Ca2W3O8 in #8, p-type carriers by r²SCAN+U + SOC → thermopower at 300 K for a doping level of 1e+18 cm⁻³ 709 μV/K, thermopower at 300 K for a doping level of 1e+19 cm⁻³ 511 μV/K, thermopower at 300 K for a doping level of 1e+20 cm⁻³ 313 μV/K, thermopower at 300 K for a doping level of 1e+21 cm⁻³ 118 μV/K
diopside (calcium magnesium metasilicate), p-type carriers by HSE06 + SOC → thermopower at 300 K for a doping level of 1e+18 cm⁻³ 706 μV/K, thermopower at 300 K for a doping level of 1e+19 cm⁻³ 508 μV/K, thermopower at 300 K for a doping level of 1e+20 cm⁻³ 312 μV/K, thermopower at 300 K for a doping level of 1e+21 cm⁻³ 134 μV/K
ThGa2 in I41/amd, holes by r²SCAN + SOC (remark: The undoped crystal's own electrons and holes change the coefficient by 10 μV/K or more up to 10²⁰ per cm³ at 300 K, up to 10²⁰ at 600 K and up to 10²¹ at 900 K, and the second set's often at heavier doping and lower temperature too. Those values hang on the overlap, and on giving electrons and holes the same relaxation time. r2SCAN can close a real gap. HSE06 gives these bands no gap) → thermopower at 300 K for a doping level of 1e+18 cm⁻³ 0 μV/K, thermopower at 300 K for a doping level of 1e+19 cm⁻³ 6 μV/K, thermopower at 300 K for a doping level of 1e+20 cm⁻³ 59 μV/K, thermopower at 300 K for a doping level of 1e+21 cm⁻³ 35 μV/K
orthorhombic sulfate of potash, electron transport by r²SCAN + SOC → thermopower at 300 K for a doping level of 1e+18 cm⁻³ -408 μV/K, thermopower at 300 K for a doping level of 1e+19 cm⁻³ -217 μV/K, thermopower at 300 K for a doping level of 1e+20 cm⁻³ -70 μV/K
Dy2CdGe2 in #127, p-type carriers by HSE06 → thermopower at 300 K for a doping level of 1e+18 cm⁻³ 0 μV/K, thermopower at 300 K for a doping level of 1e+19 cm⁻³ 0 μV/K, thermopower at 300 K for a doping level of 1e+20 cm⁻³ 0 μV/K, thermopower at 300 K for a doping level of 1e+21 cm⁻³ 0 μV/K
Dy2O2(CN2) in #164, electron transport by r²SCAN + SOC → thermopower at 300 K for a doping level of 1e+18 cm⁻³ -458 μV/K, thermopower at 300 K for a doping level of 1e+19 cm⁻³ -264 μV/K, thermopower at 300 K for a doping level of 1e+20 cm⁻³ -102 μV/K, thermopower at 300 K for a doping level of 1e+21 cm⁻³ -53 μV/K
AgAlTe2 in I-42d, holes by HSE06 + SOC → thermopower at 300 K for a doping level of 1e+18 cm⁻³ 408 μV/K, thermopower at 300 K for a doping level of 1e+19 cm⁻³ 226 μV/K, thermopower at 300 K for a doping level of 1e+20 cm⁻³ 107 μV/K, thermopower at 300 K for a doping level of 1e+21 cm⁻³ 40 μV/K
ordered MgSe0.2S0.8 in #139, electron transport by HSE06 + SOC → thermopower at 300 K for a doping level of 1e+18 cm⁻³ -448 μV/K, thermopower at 300 K for a doping level of 1e+19 cm⁻³ -254 μV/K, thermopower at 300 K for a doping level of 1e+20 cm⁻³ -87 μV/K, thermopower at 300 K for a doping level of 1e+21 cm⁻³ -23 μV/K